Computed values

At the r²SCAN shifted to the HSE06 gap level, O7SrTl2V2 in R32 shows a refractive index perpendicular to the c axis at 589 nm of 2.20 and an index of refraction along c at a wavelength of 589 nm of 2.01.
At the r²SCAN shifted to the HSE06 gap+SOC level, CaPbSe2 in P4/mmm shows a refractive index perpendicular to the c axis at 589 nm of 3.81 and an index of refraction along c at a wavelength of 589 nm of 3.96.
According to r²SCAN shifted to the HSE06 gap, CaTiO3 in R-3c has a refractive index perpendicular to the c axis at 589 nm of 2.32 and an index of refraction along c at a wavelength of 589 nm of 2.30. As measured, CaTiO3 (Pnma) has a refractive index of 2.35 (average index). As measured, CaTiO3 (perovskite, optically isometric) has a refractive index of 2.38 (at 589 nm, stabilised by a few per cent calcium aluminate in solid solution).
At the r²SCAN+rVV10 shifted to the HSE06 gap level, (C3H5ON2)(NO3) in Cc shows an index of refraction for a-polarized light (589 nm) of 1.53, an index of refraction along b at a wavelength of 589 nm of 1.75 and an index of refraction along c at a wavelength of 589 nm of 1.84.
At the r²SCAN shifted to the HSE06 gap level, F12Fr2LiRh3 in R-3m shows a refractive index perpendicular to the c axis at 589 nm of 1.81 and an index of refraction along c at a wavelength of 589 nm of 1.72.
According to r²SCAN shifted to the HSE06 gap, Li3NpSe4 in P2/c has a n (λ = 589 nm, E nearly ⊥ ab) of 2.52, an index of refraction along b at a wavelength of 589 nm of 2.45 and a refractive index for 589 nm light polarised at an angle of 5° to the a-axis of 2.94.
At the r²SCAN shifted to the HSE06 gap level, Li3PaSn2Se6 in C2/m shows a n(589 nm, E ⊥ ab) of 3.01, an index of refraction along b at a wavelength of 589 nm of 3.59 and an index of refraction for a-polarized light (589 nm) of 3.60.
At the r²SCAN+U shifted to the HSE06 gap level, Co3O8Ti in P63mc shows a refractive index perpendicular to the c axis at 589 nm of 3.19 and an index of refraction along c at a wavelength of 589 nm of 3.00.
According to r²SCAN shifted to the HSE06 gap, PaSbH2 in R-3m has a refractive index perpendicular to the c axis at 589 nm of 3.50 and an index of refraction along c at a wavelength of 589 nm of 3.92.
At the r²SCAN+U+rVV10 shifted to the HSE06 gap level, Ni(SO4)2 in C2/m shows a principal index of refraction at λ = 589 nm with vibration direction 40° from c of 2.89, an index of refraction along b at a wavelength of 589 nm of 2.08 and a refractive index for 589 nm light polarised at an angle of 31° to the a-axis of 2.53.
According to r²SCAN+rVV10 shifted to the HSE06 gap, C12H8Br2MnN4 in Pnnm has an index of refraction for a-polarized light (589 nm) of 1.91, an index of refraction along b at a wavelength of 589 nm of 1.95 and an index of refraction along c at a wavelength of 589 nm of 1.59.
According to r²SCAN shifted to the HSE06 gap, C4Mg3O12Sr in R32 has a refractive index perpendicular to the c axis at 589 nm of 1.69 and an index of refraction along c at a wavelength of 589 nm of 1.52.
According to r²SCAN+rVV10 shifted to the HSE06 gap, Ba3OSSe in P21/m has an index of refraction along b at a wavelength of 589 nm of 2.11, a refractive index for 589 nm light polarised at an angle of 39° to the a-axis of 2.12 and a principal index of refraction at λ = 589 nm with vibration direction 50° from c of 2.19.
At the r²SCAN+U shifted to the HSE06 gap level, CoFe2F8 in I-42m shows a refractive index perpendicular to the c axis at 589 nm of 1.71 and an index of refraction along c at a wavelength of 589 nm of 1.68.
At the r²SCAN shifted to the HSE06 gap level, BaBr2·H2O in Pnma shows an index of refraction for a-polarized light (589 nm) of 1.80, an index of refraction along b at a wavelength of 589 nm of 1.80 and an index of refraction along c at a wavelength of 589 nm of 1.81.
According to r²SCAN shifted to the HSE06 gap+SOC, KBi3O4Br2 in Amm2 has an index of refraction for a-polarized light (589 nm) of 2.41, an index of refraction along b at a wavelength of 589 nm of 2.42 and an index of refraction along c at a wavelength of 589 nm of 2.20.